| crystal | space group | system | theory | result |
|---|---|---|---|---|
| intermetallic Ta$_2$PtPd | Amm2 | - | optB88-vdW | density of states within about 0.2 eV of the Fermi level 1.037 states/eV per atom; mean Fermi velocity 3.264 10⁵ m/s |
| cesium mercury gold sulfide CsHgAuS$_2$ | Cmme | - | HSE06 hybrid DFT | calculated band gap 2.47 eV |
| NaMgAs(001) covered by NaI(100) | - | - | r2SCAN+rVV10 | work of separation 0.436 J/m²; shortest distance across 2.94 Å; interface dipole 1.28 eV |
| Ru$_{2}$CeSi$_{2}$ | I4/mmm, no. 139 | (101) slab, terminated by Si over Ru | r2SCAN meta-GGA | tensile surface stress averaged over directions 1.4 N/m |